Compound, Symmetry, Theory, Lattice vibrational entropy at 50 K [J/(mol K)], Lattice vibrational entropy at 100 K [J/(mol K)], Lattice vibrational entropy at 200 K [J/(mol K)], Lattice vibrational entropy at 298 K [J/(mol K)], Lattice vibrational entropy at 600 K [J/(mol K)], Lattice vibrational entropy at 1000 K [J/(mol K)]
Ho3CuGeS7, P63, r²SCAN, 42, 124, 268, 371, 569, 720
Be1 Li2 Si1 Te4, "I-4, #82", r2SCAN+rVV10, 44.8, 102.4, 193.6, 260.0, 390.4, 490.4
BaPdSi3, I4mm, r²SCAN, 14.0, 49.5, 113.0, 157.5, 241.0, 304.0
Y2NiCoO6, P21/c, r2SCAN+U, 7, 36, 111, 180, 332, 454
Co4 Cu1 In1 Se8, "F-43m, #216", r²SCAN, 34, 127, 304, 427, 662, 837
CeScSi-type GdTiGe, -, r²SCAN, 10.2, 35.7, 77.1, 105.0, 155.7, 193.8
Ba3 Bi1 Na1 O6, "R-3c, #167", r²SCAN, 31, 98, 218, 308, 486, 623
In2 O9 Sc4, "P-3c1, #165", r²SCAN, 10, 51, 165, 268, 495, 678